Calculated properties

r2SCAN predicts that V₄FeRu [#123] has an optical dielectric constant (real part, 633 nm) of 7.8 and an imaginary permittivity ε″ at 633 nm of 34.
r2SCAN predicts that Ca₂MgCu₂ [#71] has an optical dielectric constant (real part, 633 nm) of -13 and an imaginary permittivity ε″ at 633 nm of 8.2.
r2SCAN predicts that LaPdPtAl [#160] has an optical dielectric constant (real part, 633 nm) of -5.7 and an imaginary permittivity ε″ at 633 nm of 13.
r2SCAN gives La₃Ag₂Al₇ [#166] an optical dielectric constant (real part, 633 nm) of -2.9 and an imaginary permittivity ε″ at 633 nm of 33.
r2SCAN predicts that LaPdAgSi₂ [#119] has an optical dielectric constant (real part, 633 nm) of 0.06 and an imaginary permittivity ε″ at 633 nm of 13.
r2SCAN predicts that YCuAl₃ [#107] has an optical dielectric constant (real part, 633 nm) of 0.38 and an imaginary permittivity ε″ at 633 nm of 28.
r2SCAN predicts that La₂Zn₅In [#63] has an optical dielectric constant (real part, 633 nm) of -2.1 and an imaginary permittivity ε″ at 633 nm of 20.
r2SCAN gives Y2PdZn3 [Pmm2] an optical dielectric constant (real part, 633 nm) of -13 and an imaginary permittivity ε″ at 633 nm of 12.
r2SCAN predicts that Mg5Rh6Bi [Cmmm] has an optical dielectric constant (real part, 633 nm) of -4.2 and an imaginary permittivity ε″ at 633 nm of 18.
r2SCAN predicts that ScNiIrZn [Pmmm] has an optical dielectric constant (real part, 633 nm) of -9.4 and an imaginary permittivity ε″ at 633 nm of 33.
r2SCAN gives CaIrGa₃Al [#51] an optical dielectric constant (real part, 633 nm) of 19 and an imaginary permittivity ε″ at 633 nm of 30.
r2SCAN predicts that Ni2IrZn4 [I4/mmm] has an optical dielectric constant (real part, 633 nm) of -3.4 and an imaginary permittivity ε″ at 633 nm of 21.